At the DFT-PBE level, V10ZnSn7 in P-31m shows a unit cell volume (Z = 1) of 304.4 Å³ and a volume per atom of 16.91 Å³.
According to SCAN, rock-salt TlCl in Fm-3m has a cell volume of 261.3 Å³, a number of formula units Z of 4 and a volume per atom of 32.66 Å³.
At the DFT-r2SCAN level, Y2Cr3O12 in Fddd shows a unit cell volume of 1892 Å³ and a number of atoms in the cell of 136.
According to DFT-r2SCAN, CdPt2Ru3O12 in Cmmm has a volume of the conventional unit cell of 399.2 Å³ and a number of formula units Z of 2.
At the DFT-PBE level, CoNiIn in P3m1 shows a cell volume (6 atoms) of 84.87 Å³.
At the HSE06+D3(BJ) level, SbSeBr in P63mc shows a cell volume of 169.4 Å³ and a number of atoms in the cell of 6.
At the DFT-r2SCAN level, Mo9Si in P4/n shows a unit cell volume (20 atoms) of 305.6 Å³ and a volume per atom of 15.28 Å³.
At the PET-OMat-S (machine-learned potential) level, face-centered cubic Sc shows a cell volume V of 98.63 Å³ and a number of atoms in the cell of 4.
According to DFT-PBE, Mg2Ti3O8 in P63mc has a cell volume (Z = 2) of 290.8 Å³ and a volume per atom of 11.19 Å³.
At the DFT-PBEsol level, SbAl3PAs3 in Pm shows a conventional cell volume (8 atoms) of 186.3 Å³ and a volume per atom of 23.29 Å³.
At the DFT-r2SCAN level, Ta2O5 in Pmmm shows a cell volume V of 91.28 Å³ and a number of atoms in the cell of 7.
At the DFT-PBEsol level, LiAgSbNi3O8 in R3m shows a unit cell volume (hexagonal axes, Z = 3) of 452.2 Å³.
At the DFT-PBEsol level, Fr2NaGaCl5F in I4mm shows a cell volume of 522.9 Å³ and a number of formula units Z of 2.
At the DFT-r2SCAN level, NiV2O6 in C2/m shows a unit-cell volume of 199.8 Å³, a number of formula units Z of 2 and a volume per atom of 11.10 Å³.
At the DFT-r2SCAN level, PrCuGe2 in Cmcm shows a volume of the conventional unit cell (16 atoms) of 312.8 Å³ and a volume per atom of 19.55 Å³.
At the DFT-r2SCAN level, InSbO4 in Cmmm shows a volume of the conventional unit cell (12 atoms) of 147.7 Å³ and a volume per atom of 12.31 Å³.